With r²SCAN+rVV10, we obtain for EuAl2Cl8 (P2/c) an rms vibrational amplitude of europium along a single axis at T = 0 K of 0.045 Å, an rms vibrational amplitude of aluminum along a single axis at T = 0 K of 0.057 Å and an rms vibrational amplitude of chlorine along a single axis at T = 0 K of 0.066 Å. With DFT-r2SCAN, we obtain for the La-In-Al compound La₂In₃Al (Fmmm) an elastic tensor component C44 of 50.1 GPa, an elastic tensor component C55 of 49.5 GPa and an elastic tensor component C66 of 52.4 GPa. Calculations on NbCr3 (Immm) with MACE-MPA-0 (machine-learned potential) yield a Voigt–Reuss–Hill shear modulus of 66.14 GPa, a Young's modulus (Voigt–Reuss–Hill average) of 181.4 GPa, a Poisson's ratio ν_H in the Hill approximation of 0.371, a longitudinal sound speed in the polycrystalline material of 6.506 km s⁻¹, a v_t (polycrystal) of 2.946 km s⁻¹ and a θ_D from the mean sound velocity of 414.7 K. Calculations on GeS₂ (Ibam) (absolute temperature 300 K) with r²SCAN+rVV10 yield a 50% quantile of the κ_L-weighted phonon frequency distribution for a 100 nm grain size of 102 cm^-1 and a 90% quantile of the κ_L-weighted phonon frequency distribution for a 100 nm grain size of 236 cm^-1. With r²SCAN+rVV10, we obtain for potassium copper americium selenide (KCuAm₂Se₄) (Cmcm) a net spin moment of 1.50 μB per atom. Calculations on the Cu-In-Ga compound CuInGa (F4̄3m) with DFT-r2SCAN yield an imaginary part of the interband dielectric function at 0.5 eV of 34, an imaginary part of the interband dielectric function at 0.75 eV of 36, an imaginary part of the interband dielectric function at 1 eV of 24, an imaginary part of the interband dielectric function at 1.25 eV of 14, an imaginary part of the interband dielectric function at 1.5 eV of 12 and an imaginary part of the interband dielectric function at 2 eV of 43. With DFT-HSE06, we obtain for AuRh(SO4)2 (C2/m) a calculated band-gap energy of 2.56 eV. Calculations on a random alloy of Ti2.5V2.5Se4 (I4/m) with DFT-r2SCAN yield an alloy formation energy relative to the end members of 27.8 meV/atom, a solid-solution interaction parameter W of 0.200 eV per shared site, a density ρ of 5.60 g/cm³ and a volume expansion relative to Vegard's rule of 0.5 %.